First-principles data

[r²SCAN] SrGa2Sn2 in I4/mmm: interband ε2 (3 eV) = 19, interband ε2 (5 eV) = 4.3
[r²SCAN] Zr2Ni2Zn3 in C2/m: interband ε2 (3 eV) = 15, interband ε2 (5 eV) = 8.5